Q: What does r2SCAN+U give for ZnMn₂O₄ (I4₁/amd, No. 141)?
A: The maximal altermagnetic spin-splitting energy is 0.29 eV and the mean altermagnetic band splitting is 0.073 eV.

Task: estimate the r2SCAN+U result for MnO2 (Pbcn).
Answer: maximal altermagnetic spin-splitting energy 0.33 eV, mean altermagnetic band splitting 0.056 eV and stabilization energy of the best altermagnetic state over the best non-altermagnetic state 0.0 meV per magnetic atom

Task: estimate the r2SCAN+U result for CuB₂O₄ (I4₁/amd, No. 141).
Answer: maximal altermagnetic spin-splitting energy 0.19 eV, mean altermagnetic band splitting 0.034 eV and stabilization energy of the best altermagnetic state over the best non-altermagnetic state 12.5 meV per magnetic atom

Q: What does r2SCAN+U give for GaV2O4 (I41md)?
A: The maximal altermagnetic spin-splitting energy is 0.33 eV and the mean altermagnetic band splitting is 0.050 eV.